Computed values

- cubic yttrium phosphide (100)/tetragonal potassium tetrachloroplatinate (111) stack: r2SCAN+rVV10 shortest film–substrate distance 2.23 angstrom, interfacial dipole energy -0.25 eV
- cubic Mn-Ni-Cu-Zn compound MnNiCuZn (No. 216): r2SCAN ε2 at 0.5 eV excluding the intraband (Drude) term 39, ε2 at 0.75 eV excluding the intraband (Drude) term 22, ε2 at 1 eV excluding the intraband (Drude) term 8.1, ε2 at 1.25 eV excluding the intraband (Drude) term 12, ε2 at 1.5 eV excluding the intraband (Drude) term 9.9, ε2 at 2 eV excluding the intraband (Drude) term 10
- monoclinic AgSb2O6 (No. 12): r2SCAN energy separation to the next valence band of the same spin 0.21 eV
- triclinic Ag(AsF6)2 (No. 2): r2SCAN+rVV10 ΔE_hull 0.0 meV/atom, cohesive energy per atom 3.44 eV per atom, ρ 4.26 g cm⁻³
- tetragonal lithium thallium gallium telluride (Li2TlGaTe4) (No. 82): PBEsol (remark: without LO-TO splitting) ω_max(Γ) 343 cm-1
- hexagonal potassium phosphide (0001)/hexagonal SrIn2P2(0001) heterointerface: r2SCAN+rVV10 with HSE06 band edges hole barrier from K3P into SrIn2P2 -0.39 eV, electron barrier from SrIn2P2 into K3P -0.52 eV
- rhombohedral sodium thallium cobalt fluoride (Na3Tl3CoF8) (No. 166): r2SCAN+U ΔE_hull 55 meV/atom, ρ 5.95 g cm⁻³, formation energy with SOC -2.336 eV per atom
- YRhGa3 (Pm-3m): r2SCAN bulk modulus B0 115 GPa
- orthorhombic Ta2NiS5 (tantalum nickel sulfide) (No. 63), mobile holes (h⁺): HSE06+SOC thermopower at 600 K for a doping level of 1e+18 cm⁻³ 178 μV K⁻¹, thermopower at 600 K for a doping level of 1e+19 cm⁻³ 364 μV K⁻¹, thermopower at 600 K for a doping level of 1e+20 cm⁻³ 199 μV K⁻¹, thermopower at 600 K for a doping level of 1e+21 cm⁻³ 29 μV K⁻¹
- tetragonal titanium silicide (Ti8Si) (No. 139): r2SCAN bulk modulus B0 121 GPa
- tetragonal LiYB4H16 (No. 111), neutral H vacancy (site 1 of 3), relative to the pure elements, supercell of 44 atoms: PET-OMat-S (machine-learned potential) (remark: doubtful: it includes the strain energy of another functional's geometry) defect formation enthalpy ΔHf 1.9 eV
- monoclinic strontium magnesium tin nitride (SrMg3SnN4) (No. 8), +0.75% biaxial strain parallel to (001): WC calculated lowest direct bandgap 1.050 eV
- orthorhombic SrV2O6 (strontium metavanadate) (No. 21), electrons in the conduction band: r2SCAN+SOC thermopower at 300 K for a doping level of 1e+18 cm⁻³ -690 μV K⁻¹, thermopower at 300 K for a doping level of 1e+19 cm⁻³ -492 μV K⁻¹, thermopower at 300 K for a doping level of 1e+20 cm⁻³ -298 μV K⁻¹, thermopower at 300 K for a doping level of 1e+21 cm⁻³ -123 μV K⁻¹
- cubic Sr-Ir-In compound Sr3Ir4In4 (No. 217): r2SCAN unscreened Drude ħω_p 2.46 eV, lowest bulk plasmon energy 11.69 eV, plasmonic figure of merit −ε′/ε″ at 633 nm 0.17, solar absorptance of an opaque sample 47 %, luminous transmittance of a 10 nm thick film 40 %, average interband ε₂ between 800 and 2500 nm 29
- CuAu-I ordered In0.5Ga0.5As, Zn–H defect pair (Zn_Ga–H_i), chemically ordered alloy: HSE06 total magnetic moment in charge state 0 0 Bohr magnetons
- Sr2SnS4 (Ama2): r2SCAN powder SHG coefficient 10.1 pm/V, largest second-harmonic generation d coefficient for all-parallel polarisations 15.8 pm/V, Miller coefficient 0.181 pm/V